{"compound": "tetragonal Pd9Sn2Zr", "space_group": "No. 123", "method": "r²SCAN", "calculated VBM–CBM gap [eV]": 0.00}
{"compound": "trigonal CdO6PbU", "space_group": "No. 149", "method": "HSE", "calculated VBM–CBM gap [eV]": 2.76}
{"compound": "rhombohedral AlB5N4P2", "space_group": "No. 146", "system": "(0001) plane strained biaxially by -1%", "method": "rSCAN", "calculated VBM–CBM gap [eV]": 2.60}
{"compound": "orthorhombic AuBa", "space_group": "No. 62", "system": "uniaxial strain ∥ [010]: +0.75%", "method": "GGA-PBEsol", "calculated VBM–CBM gap [eV]": 0.00}